Computed values

HSE06 + spin-orbit coupling predicts that Na2AuSb (No. 63) has an a-axis Seebeck coefficient αa (undoped, T = 300 K) of 266 μV K⁻¹, an a-axis Seebeck coefficient αa (undoped, T = 600 K) of -72 μV K⁻¹, an a-axis Seebeck coefficient αa (undoped, T = 900 K) of -134 μV K⁻¹, an intrinsic Seebeck coefficient along the b axis at 300 K of -429 μV K⁻¹, an intrinsic Seebeck coefficient along the b axis at 600 K of -229 μV K⁻¹ and an intrinsic Seebeck coefficient along the b axis at 900 K of -70 μV K⁻¹.
r²SCAN gives CaLaMgGa (No. 216) an optical reflectivity R at 450 nm of 69 %, an optical reflectivity R at 550 nm of 67 %, an optical reflectivity R at 633 nm of 60 % and an optical reflectivity R at 650 nm of 59 %.
r2SCAN with HSE06 band edges gives Cl substituting for O in Ag2SeO3 (No. 14) (site 4e at 0.27 0.53 0.31, in equilibrium with the phases into which the crystal would decompose) a formation energy for EF in the middle of the band gap of 1.42 eV.
HSE gives NaMgAuTe2 (No. 13) a calculated Eg (direct) of 2.01 eV, a calculated E_gap with SO coupling of 1.70 eV and a calculated minimum direct band gap with spin-orbit coupling of 1.88 eV.
r²SCAN gives ZrTa2Ru (Immm) a modulus of elasticity in shear of 89.0 GPa, a tensile modulus of 232 GPa, a lateral contraction ratio ν of 0.30, a mass density of 13 g/cm3, a bulk modulus B of 195 GPa and a universal anisotropy of 0.11.
r2SCAN+SOC predicts that the (1 0 1) surface of Mg2Y3Sc (No. 123) (10.4 Å film) (remark: doubtful: it includes the strain energy of another functional's geometry) has a surface energy σ of 1.09 J/m2.
r²SCAN predicts that KLiZnO2 (No. 12) has a calculated Eg (direct) of 2.87 eV.
AM05 predicts that Pt2AuZn3 (No. 123) (at 3 GPa) has an electronic DOS in a window of about ±0.2 eV centered on the Fermi energy of 0.259 states/eV per atom.
r²SCAN gives WC-type NbN (P-6m2) (-1% uniaxial strain along [11-20]) (remark: without LO-TO splitting) a highest optical phonon frequency at Γ of 538 cm-1.
r2SCAN + spin-orbit coupling predicts that conduction electrons in Mg6GeO8 (No. 225) has a peak thermoelectric power factor per relaxation time at 300 K of 2.5 ×10¹⁰ W/(m K² s), a peak thermoelectric power factor per relaxation time at 600 K of 7.1 ×10¹⁰ W/(m K² s) and a peak thermoelectric power factor per relaxation time at 900 K of 13 ×10¹⁰ W/(m K² s).
HSE predicts that Sc on Hf's site in RbHfF5 (Cmce) has a (+/0) donor level above the valence band of 0.71 eV, a (+/0) donor level below the conduction band of 8.40 eV, a (0/−) acceptor level above the valence band of 1.61 eV and a (0/−) acceptor level below the conduction band of 7.50 eV.
r2SCAN+rVV10 predicts that ZrSe3 (001) on RuSi (110) has a work of separation (WoS) of 0.97 J/m2, a shortest interfacial contact distance of 2.37 Å and an interface dipole of -0.22 eV.